Calculated properties

Q: What does HSEsol give for Rb<sub>3</sub>CdI<sub>5</sub> (space group I4/mcm)?
A: The magnetic moment is 0.00 μB/atom.

Q: What does vdW-DF-C09 give for H<sub>2</sub>MnO<sub>2</sub> (space group C2/m) ((001) in-plane biaxial strain of -1%)?
A: The magnetic moment is 0.00 μB/atom.

Q: What does PBEsol+SOC give for GeRu2O6 (space group P-31m)?
A: The magnetic moment is 0.20 μB/atom.

Task: estimate the DFT-r2SCAN result for NiPt<sub>4</sub>Al (space group Cmmm).
Answer: magnetic moment 0.22 μB/atom

Task: estimate the HLE17 result for NaMnO<sub>2</sub> (space group P2/c).
Answer: magnetic moment 0.00 μB/atom

Q: What does r²SCAN+U give for Li2CuRhF8 (space group Cmmm)?
A: The magnetic moment is 0.00 μB/atom.

Q: What does DFT-r2SCAN give for Co<sub>2</sub>NbSi (space group Fm-3m)?
A: The magnetic moment is 0.73 μB/atom.

Task: estimate the r²SCAN+U result for Zn<sub>2</sub>NiPoO<sub>6</sub> (space group C2/c).
Answer: magnetic moment 0.00 μB/atom

Task: estimate the DFT-r2SCAN result for CaMo<sub>4</sub>Au<sub>2</sub> (space group Pmma).
Answer: magnetic moment 0.00 μB/atom

Q: What does DFT-PBEsol give for U4PdPt3Au16 (space group P-43m)?
A: The magnetic moment is 0.36 μB/atom.

Task: estimate the rMS-RPBEl result for cubic SrVO3 (space group Pm-3m) (+6.75% shear strain between [110] and [001]).
Answer: magnetic moment 0.20 μB/atom

Task: estimate the r²SCAN+rVV10 result for Rb2Cu2Cl5 (space group Ima2).
Answer: magnetic moment 0.07 μB/atom